* CsVMoF6 (space group Imma): r2SCAN+U volume 17.3 A^3/atom
* trigonal Pd2Tl3 (space group P-3m1), -0.8% (10-10) biaxial strain: PBEsol volume 21.4 A^3/atom